Computed values

At the r²SCAN level, Ho2Ti3Si4 (space group P41212) shows a conventional cell volume (36 atoms) of 636.5 Å³ and a volume per atom of 17.68 Å³.

At the PET-MAD-S 1.6 (machine-learned potential) level, ScCu2N2I (space group P-6m2, #187) shows a unit-cell volume (6 atoms) of 86.51 Å³.

According to PET-OMat-S+D3(BJ) (machine-learned potential), MoSeS (space group C2/m) has a volume of the unit cell of 447.2 Å³, a number of formula units Z of 8 and a volume per atom of 18.63 Å³.

At the r²SCAN level, Pd4AuIn (space group C2/m) shows a volume of the unit cell of 192.4 Å³ and a number of atoms in the cell of 12.

According to PET-OMAD-S (machine-learned potential), GeBi2S2Te2 (space group Imm2, #44) has a volume of the conventional unit cell of 404.2 Å³, a number of formula units Z of 2 and a volume per atom of 28.87 Å³.

According to rVV10, MoO2I2 (space group C2/c) has a cell volume of 502.9 Å³ and a number of atoms in the cell of 20.

According to r²SCAN, Cd2Pd3O8 (space group R-3m, #166) has a cell volume V (hexagonal axes) of 489.1 Å³ and a number of formula units Z of 3.

According to r²SCAN, HfZr5C6 (space group C2/m, #12) has a unit cell volume of 311.5 Å³ and a number of atoms in the cell of 24.

According to r²SCAN+rVV10, Heusler ScPt2In has a unit-cell volume (Z = 4) of 277.3 Å³.

At the MACE-MPA-0 (machine-learned potential) level, CoNiSi4 (space group R-3m, #166) shows a volume of the unit cell (hexagonal axes) of 236.5 Å³ and a number of atoms in the cell of 18.

At the PET-OMat-S (machine-learned potential) level, Zr2CoNi (space group P2_1/m, #11) shows a unit cell volume (8 atoms) of 131.7 Å³.

According to r²SCAN, Zn4As7P (space group P1, #1) has a unit cell volume of 274.4 Å³, a number of atoms in the cell of 12 and a volume per atom of 22.86 Å³.

According to LDA, Ge5Si (space group P-62m) has a volume of the unit cell of 256.6 Å³, a number of formula units Z of 2 and a volume per atom of 21.38 Å³.

At the LDA level, Ag2FBr (space group P4/mmm, #123) shows a volume of the unit cell of 72.77 Å³, a number of atoms in the cell of 4 and a volume per atom of 18.19 Å³.

At the GGA-PBEsol level, Zn4SeTe3 (space group R3m, #160) shows a unit cell volume (hexagonal axes) of 636.0 Å³, a number of formula units Z of 3 and a volume per atom of 26.50 Å³.

At the r²SCAN level, V5Se3S (space group Cm, #8) shows a unit-cell volume of 277.4 Å³ and a number of atoms in the cell of 18.

At the PBE0 level, Rb2BeSiO4 (space group F-43m) shows a unit cell volume of 431.4 Å³ and a number of formula units Z of 4.

According to r²SCAN, AgV4O10 (space group Cm, #8) has a unit-cell volume of 372.0 Å³, a number of atoms in the cell of 30 and a volume per atom of 12.40 Å³.

At the HSE level, Zn3CdSi4As8 (space group C2) shows a unit cell volume of 710.1 Å³ and a number of atoms in the cell of 32.

At the GGA-PBEsol level, scandium(III) telluride (space group R-3, #148) shows a volume of the conventional unit cell (hexagonal axes, Z = 6) of 866.8 Å³.

According to PET-OMat-S+D3(BJ) (machine-learned potential), CaNbVO6 (space group Cm, #8) has a unit cell volume (18 atoms) of 237.6 Å³ and a volume per atom of 13.20 Å³.

At the GGA-PBE level, vanadium pentoxide (space group I4/mmm, #139) shows a volume of the unit cell of 218.2 Å³ and a number of formula units Z of 2.

According to r²SCAN, BeHg2Zn2Se5 (space group I-4m2, #119) has a unit-cell volume of 479.5 Å³, a number of atoms in the cell of 20 and a volume per atom of 23.98 Å³.

At the rSCAN level, K4BeAsP (space group R3m, #160) shows a volume of the conventional unit cell (hexagonal axes) of 693.0 Å³, a number of atoms in the cell of 21 and a volume per atom of 33.00 Å³.